Simulation summary

| Formula | Symmetry | Theory | Result |
|---|---|---|---|
| GaAlO3 | R3c | r²SCAN | unit cell volume (hexagonal axes) 272.0 Å³; number of formula units Z 6 |
| Y2OsNiSi2Ge2 | Pm | r²SCAN | unit cell volume (Z = 1) 142.6 Å³ |
| Ba2ZnNiO5 | P-6m2 | r²SCAN+U | unit cell volume 273.1 Å³; number of atoms in the cell 18; volume per atom 15.17 Å³ |
| Hf2NbB2 | P4/mbm | r²SCAN | unit cell volume (10 atoms) 139.0 Å³; volume per atom 13.90 Å³ |